MACE-MPA-0 (machine-learned potential) run on TiNbVW (space group F-43m, no. 216), at 3 gigapascals finished: lowest ω_opt(Γ) (< 0 if imaginary) = 159.7 cm⁻¹
HSE06 run on CdZn3S3Te (space group P3m1, no. 156), at 2 gigapascals finished: lowest ω_opt(Γ) (< 0 if imaginary) = 38.65 cm⁻¹
PBEsol run on Cs3KAu2AsP (space group Pm, no. 6), -2% biaxial strain parallel to (001) finished: lowest ω_opt(Γ) (< 0 if imaginary) = 40.60 cm⁻¹
LDA run on 4H-Ag (space group P6_3/mmc, no. 194), -2% biaxial strain parallel to (0001) finished: lowest ω_opt(Γ) (< 0 if imaginary) = 50.39 cm⁻¹